| compound | symmetry | theory | result |
|---|---|---|---|
| Li10Cu2BN5 | C2/m | r2SCAN meta-GGA | volume of the conventional unit cell 442.4 Å³; number of atoms in the cell 36; volume per atom 12.29 Å³ |
| C7H8N4S | P2_1 | PET-MAD-S 1.6+D3(BJ) (machine-learned potential) | volume of the unit cell (Z = 2) 401.8 Å³ |